Calculated properties

LuFe4Si2 (Pnnm), (121) surface by r²SCAN → specific surface energy 2.14 J/m²